In2GaAlSb4 (I-4) | PBEsol | unit-cell volume: 504.9 Å³ | number of formula units Z: 2
AlBN2 (Pmmn) | rev-vdW-DF2 | unit-cell volume (8 atoms): 75.88 Å³ | volume per atom: 9.485 Å³
Mn5Si3O12 (Ia-3d) | r²SCAN0 | unit-cell volume (160 atoms): 1626 Å³
Hf2TiGeSi4 (Pm) | PET-OMat-S (machine-learned potential) | unit-cell volume: 135.1 Å³ | number of formula units Z: 1
HfTe (P-6m2) | SCAN | unit-cell volume (Z = 1): 45.66 Å³
Mn2FeF6 (P42/mnm) | r²SCAN+U | unit-cell volume (Z = 2): 231.8 Å³ | volume per atom: 12.88 Å³
copper antimony diselenide (R3m) | PBE | unit-cell volume (hexagonal axes, Z = 3): 319.0 Å³
La2InSbTe6 (Cm) | r²SCAN+D3(BJ)-ATM | unit-cell volume (20 atoms): 743.4 Å³
Mg4STe2Se (Pm) | r2SCAN | unit-cell volume: 230.8 Å³ | number of formula units Z: 1 | volume per atom: 28.85 Å³
Li2PtO4H4(OH)2 (C2) | r²SCAN+rVV10 | unit-cell volume: 208.2 Å³ | number of formula units Z: 2
Co2RuSi2 (Fmmm) | mBEEF | unit-cell volume (20 atoms): 236.2 Å³
CsBeF3 (Cmc21) | r2SCAN | unit-cell volume (20 atoms): 366.2 Å³
NaCdI3 (C2/m) | SevenNet-0+D3(BJ) (machine-learned potential) | unit-cell volume (Z = 4): 706.5 Å³
SrB2O3F2 (P212121) | r2SCAN | unit-cell volume (32 atoms): 317.1 Å³ | volume per atom: 9.910 Å³
RbMnFeS3 (C2/c) | r²SCAN+rVV10 | unit-cell volume (Z = 16): 2299 Å³
ZrInAl2 (P4/mmm) | PBEsol | unit-cell volume: 73.85 Å³ | number of formula units Z: 1
InGaPSb (Pmm2) | PBEsol | unit-cell volume (4 atoms): 107.4 Å³
CdZnTe2 (Pmn21) | PBEsol | unit-cell volume (8 atoms): 247.3 Å³ | volume per atom: 30.91 Å³
ScPd6Sn (P4/mmm) | r2SCAN | unit-cell volume (Z = 1): 126.8 Å³ | volume per atom: 15.85 Å³
Zn2As (P4/nmm) | r²SCAN+rVV10 | unit-cell volume: 102.3 Å³ | number of formula units Z: 2
NbSn2S6 (P-3m1) | rVV10 | unit-cell volume (Z = 1): 201.2 Å³
IrMoO5 (P21/c) | r²SCAN+rVV10 | unit-cell volume (Z = 4): 333.5 Å³ | volume per atom: 11.91 Å³
Al2SiO5 (Pnnm) | r2SCAN | unit-cell volume (32 atoms): 341.4 Å³
InGeTe3 (P-31m) | rev-vdW-DF2 | unit-cell volume: 319.5 Å³ | number of formula units Z: 2 | volume per atom: 31.95 Å³